First-principles data

## CaCu2Al2 intermetallic (space group P4/nmm, No. 129)
r2SCAN meta-GGA results
Ca 3d PDOS at EF (states/eV/Ca atom): 0.49
Cu 3d PDOS at EF (states/eV/Cu atom): 0.10
Al 3p PDOS at EF (states/eV/Al atom): 0.57

## palladium gold antimonide (Pd4AuSb) (space group C2/m, No. 12)
r2SCAN meta-GGA results
Pd 4d PDOS at EF (states/eV/Pd atom): 0.36
Au 5d PDOS at EF (states/eV/Au atom): 0.15
Sb 5s PDOS at EF (states/eV/Sb atom): 0.13
Sb 5p PDOS at EF (states/eV/Sb atom): 0.50

## Sc2PtZn (space group P4/mmm)
r2SCAN meta-GGA results
Sc 3d PDOS at EF (states/eV/Sc atom): 0.73
Pt 5d PDOS at EF (states/eV/Pt atom): 0.18
Zn 3d PDOS at EF (states/eV/Zn atom): 0.017

## Sc2MgAu4Ga intermetallic (space group R-3m, No. 166)
r2SCAN meta-GGA results
Sc 3d PDOS at EF (states/eV/Sc atom): 0.80
Au 5d PDOS at EF (states/eV/Au atom): 0.076
Ga 4s PDOS at EF (states/eV/Ga atom): 0.036
Ga 4p PDOS at EF (states/eV/Ga atom): 0.40